Computed values

[MEAM (force field)] CoFe15 (Pm-3m): unit-cell volume (16 atoms) = 187.2 Å³, volume per atom = 11.70 Å³
[r²SCAN+D3(BJ)-ATM] KCa2TaO5 (Immm): cell volume V (Z = 2) = 256.3 Å³
[MACE-MPA-0 (machine-learned potential)] L12 Ni3Sn: volume of the unit cell (4 atoms) = 51.57 Å³
[PBE+D3] fluorite-type Ga2Au: unit cell volume = 227.9 Å³, number of formula units Z = 4, volume per atom = 18.99 Å³
[r2SCAN meta-GGA] ScMoGe (I4/mmm): conventional cell volume (12 atoms) = 211.7 Å³
[r2SCAN meta-GGA] YMoN3 (Ama2): unit cell volume = 292.7 Å³, number of atoms in the cell = 20
[GGA-PBEsol] PbSnSr2Si (Pm): volume of the unit cell (5 atoms) = 150.5 Å³
[GGA-PBEsol] WV4Ta (F-43m): cell volume V (Z = 4) = 341.1 Å³, volume per atom = 14.21 Å³
[MACE-MPA-0 (machine-learned potential)] Pt2Co4Fe2Mn (P3m1): unit cell volume (9 atoms) = 114.9 Å³, volume per atom = 12.76 Å³
[SevenNet-0 (machine-learned potential)] NiRu (P4/mmm): cell volume = 25.00 Å³, number of formula units Z = 1
[r2SCAN meta-GGA] ErSi (Cmcm): unit-cell volume (Z = 4) = 166.6 Å³, volume per atom = 20.82 Å³
[PET-OMAD-S (machine-learned potential)] ZrLi2KCsTe4 (P2): unit cell volume = 317.0 Å³, number of atoms in the cell = 9, volume per atom = 35.23 Å³
[PET-OMAD-S+D3(BJ) (machine-learned potential)] wurtzite InN (P63mc): cell volume (4 atoms) = 60.91 Å³, volume per atom = 15.23 Å³
[HSE06+D3] Hg2InGa2AlS8 (C2): conventional cell volume (28 atoms) = 633.1 Å³
[r2SCAN meta-GGA] Ni2CuCl7 (P2/c): cell volume V = 501.4 Å³, number of formula units Z = 2
[GGA-PBE] 2H-GaAs: unit cell volume = 95.05 Å³, number of atoms in the cell = 4, volume per atom = 23.76 Å³
[r²SCAN+rVV10] Laves phase Bi2Cs: cell volume V (Z = 8) = 909.4 Å³
[MACE-MPA-0 (machine-learned potential)] wurtzite InP (P63mc): unit cell volume (4 atoms) = 106.7 Å³, volume per atom = 26.68 Å³
[r2SCAN meta-GGA] Ir6CrNb (P4/mmm): unit cell volume (8 atoms) = 115.3 Å³
[r²SCAN+rVV10] Ba2SiSe3S (P21/m): volume of the conventional unit cell = 409.8 Å³, number of atoms in the cell = 14
[r2SCAN meta-GGA] AuPt7Cu6Ca2O24 (P-1): cell volume (40 atoms) = 424.8 Å³
[r²SCAN+rVV10] HgMgS2 (P2_1/m): volume of the unit cell = 199.8 Å³, number of formula units Z = 2
[DFT-LDA] Ni5Pt4Fe2Pd (Pmm2): cell volume = 147.1 Å³, number of atoms in the cell = 12, volume per atom = 12.26 Å³
[PET-MAD-S 1.6+D3(BJ) (machine-learned potential)] Bi3SbSe6 (Pm): volume of the unit cell (10 atoms) = 283.7 Å³
[r2SCAN meta-GGA] NiPdMg2 (P4/mmm): cell volume = 58.98 Å³, number of formula units Z = 1, volume per atom = 14.74 Å³
[HSEsol] Ni6Ge2Si (P-6) (remark: doubtful: it relaxed to a cell whose proportions differ from the given one's by over 8%): unit cell volume (9 atoms) = 100.2 Å³
[PET-OMat-S (machine-learned potential)] PtLa2Si2Ge (Pmm2): volume of the conventional unit cell (6 atoms) = 135.5 Å³, volume per atom = 22.58 Å³
[r²SCAN+rVV10] YBC (Cmcm): volume of the unit cell (Z = 4) = 154.9 Å³
[HSE06 hybrid DFT] Sn2Hf (Cmcm): cell volume = 271.3 Å³, number of formula units Z = 4
[r2SCAN meta-GGA] Na4P2S6 (C2/m): unit cell volume (24 atoms) = 544.3 Å³
[MACE-MPA-0+D3(BJ) (machine-learned potential)] AlGa2LuO6 (R3): unit cell volume (hexagonal axes) = 310.0 Å³, number of atoms in the cell = 30
[GFN1-xTB (tight binding)] PdCo3Si4 (R3): volume of the conventional unit cell (hexagonal axes) = 294.8 Å³, number of formula units Z = 3